Calculated properties

| formula | symmetry | theory | result |
|---|---|---|---|
| trigonal ordered Cd0.2Zn0.8Te | No. 156 | DFT-r2SCAN | conventional cell volume (20 atoms) 597.2 Å³ |
| monoclinic LaYO3 (lanthanum yttrium oxide) | No. 11 | MACE-MPA-0 (machine-learned potential) | conventional cell volume 152.3 Å³; number of formula units Z 2 |
| trigonal Al2Ga3InP6 | No. 156 | MACE-MPA-0 (machine-learned potential) | conventional cell volume (12 atoms) 262.0 Å³ |
| tetragonal Ru2WTi3 | No. 123 | BLYP | conventional cell volume 93.90 Å³; number of atoms in the cell 6; volume per atom 15.65 Å³ |